compound & symmetry & method & field gradient Vzz (La) [×10²¹ V/m²] & field gradient's asymmetry (La) & quadrupole coupling size (La) [MHz] & highest NQR line (La) [MHz] \\
\hline
La2Ru7B8 & P42/m & DFT (r2SCAN) & 20.7 & 0.25 & 103 & 22.0 \\